First-principles data

hexagonal close-packed magnesium | isotropic Eliashberg theory in r2SCAN | superconducting temperature by isotropic Eliashberg theory in r2SCAN, with any correction for spin-orbit coupling 0.0 K